First-principles data

With HSE06+D3(BJ), we obtain for Zr3SSe3Te2 (P3m1) a cell volume V of 222.5 Å³ and a number of atoms in the cell of 9.
With DFT (PBEsol), we obtain for Al2Ga3As4Sb (C2) a cell volume V of 478.9 Å³ and a number of formula units Z of 2.
With PET-OMat-S (machine-learned potential), we obtain for In2Mg6Ca (P4/mmm) a cell volume V (Z = 1) of 227.8 Å³.
With DFT (r2SCAN), we obtain for SnInV4Ta2 (P4/mmm) a cell volume V of 133.4 Å³, a number of atoms in the cell of 8 and a volume per atom of 16.67 Å³.
With PBE+D3(BJ), we obtain for Pt3ZrSSe7 (P3m1) a cell volume V (Z = 1) of 250.3 Å³ and a volume per atom of 20.86 Å³.
With hybrid DFT (HSE06), we obtain for Hf3Y4 (I4/mmm) (remark: doubtful: it relaxed to a cell whose proportions differ from the given one's by over 8%) a cell volume V of 398.7 Å³, a number of formula units Z of 2 and a volume per atom of 28.48 Å³.
Calculations on Zn2Rh3Ba (P6/mmm) with DFT (PBEsol) yield a cell volume V of 106.6 Å³ and a number of atoms in the cell of 6.
With PET-MAD-S 1.6 (machine-learned potential), we obtain for HgCd2S2Se (Imm2) a cell volume V of 320.9 Å³ and a number of formula units Z of 2.
Calculations on ZnLiCsSe2 (I-4m2) with PET-OMat-S (machine-learned potential) yield a cell volume V of 268.2 Å³, a number of formula units Z of 2 and a volume per atom of 26.82 Å³.
Calculations on As3SeI7 (Cm) with r2SCAN+rVV10 yield a cell volume V of 767.8 Å³ and a number of atoms in the cell of 22.
Calculations on SnYTe2Se2 (P4/nmm) with r2SCAN+rVV10 yield a cell volume V (Z = 2) of 329.3 Å³.
Calculations on iridium with DFT (PBEsol) yield a cell volume V of 56.32 Å³, a number of atoms in the cell of 4 and a volume per atom of 14.08 Å³.
With EAM (force field), we obtain for FeCo5 (Cm) a cell volume V (Z = 2) of 133.9 Å³.
With r2SCANh, we obtain for Sc4Sr3O9 (R3) a cell volume V (hexagonal axes, 48 atoms) of 653.8 Å³ and a volume per atom of 13.62 Å³.
Calculations on CdHg3Se4 (Pm-3m) with DFT (r2SCAN) yield a cell volume V of 187.8 Å³ and a number of formula units Z of 1.
With DFT (r2SCAN), we obtain for CuIr2Rh (P4mm) a cell volume V (Z = 1) of 53.92 Å³ and a volume per atom of 13.48 Å³.
Calculations on ZnFeMn2C (P4/mmm) with DFT (PBE) yield a cell volume V (Z = 1) of 56.51 Å³.
With SevenNet-l3i5 (machine-learned potential), we obtain for Ni2PdPtFe2 (P4/mmm) a cell volume V of 77.59 Å³ and a number of atoms in the cell of 6.
Calculations on Zn2SnSeTe2 (P-3m1) with DFT (PBEsol) yield a cell volume V of 140.7 Å³ and a number of atoms in the cell of 6.
With r2SCAN+rVV10, we obtain for SnCrAuTe5 (Pm) a cell volume V of 2297 Å³, a number of formula units Z of 10 and a volume per atom of 28.71 Å³.
With PET-OMat-S+D3(BJ) (machine-learned potential), we obtain for As4S3Te3 (Cm) a cell volume V of 477.9 Å³, a number of formula units Z of 2 and a volume per atom of 23.89 Å³.
With PET-OMat-S (machine-learned potential), we obtain for Cu2Ta (I4/mmm) a cell volume V of 84.08 Å³, a number of formula units Z of 2 and a volume per atom of 14.01 Å³.
Calculations on Hf2TiTe6 (C2/m) with rev-vdW-DF2 yield a cell volume V of 517.8 Å³, a number of formula units Z of 2 and a volume per atom of 28.77 Å³.
With PET-MAD-S 1.6 (machine-learned potential), we obtain for Al2Ti (Pmmn) a cell volume V (6 atoms) of 98.05 Å³.